DFT results

Mg₅S₄Te [I-4m2, #119] was studied in DFT-PBEsol, where its conventional cell volume equals 488.1 Å³ and its number of formula units Z equals 2.
sudburyite (PdSb) [P63/mmc] was studied in DFT-PBE, where its conventional cell volume (4 atoms) equals 84.78 Å³.